compound  symmetry  functional  result
Y7Sc  #225  r2SCAN  principal EFG component V_zz at the Sc site 0.30 ×10²¹ V/m²; asymmetry parameter of the electric field gradient at Sc 0.00; unsigned quadrupole coupling constant (QCC) of Sc 1.62 MHz; highest nuclear quadrupole resonance frequency of scandium 0.348 MHz
Nb6MoRh  #200  r2SCAN  principal EFG component V_zz at the Nb site 12.0 ×10²¹ V/m²; asymmetry parameter of the electric field gradient at Nb 0.13; unsigned quadrupole coupling constant (QCC) of Nb 92.5 MHz; highest nuclear quadrupole resonance frequency of niobium 15.4 MHz; principal EFG component V_zz at the Mo site 0.00 ×10²¹ V/m²; principal EFG component V_zz at the Rh site 0.00 ×10²¹ V/m²
SrSb2F12  P-1  r2SCAN+rVV10  principal EFG component V_zz at the Sr site -2.74 ×10²¹ V/m²; asymmetry parameter of the electric field gradient at Sr 0.50; unsigned quadrupole coupling constant (QCC) of Sr 20.2 MHz; highest nuclear quadrupole resonance frequency of strontium 3.30 MHz; principal EFG component V_zz at the Sb site 3.56 ×10²¹ V/m²; asymmetry parameter of the electric field gradient at Sb 0.61
LaIrCN  P4/nmm  r2SCAN  principal EFG component V_zz at the La site -8.45 ×10²¹ V/m²; asymmetry parameter of the electric field gradient at La 0.00; unsigned quadrupole coupling constant (QCC) of La 42.1 MHz; highest nuclear quadrupole resonance frequency of lanthanum 9.02 MHz; asymmetry parameter of the electric field gradient at C 0.00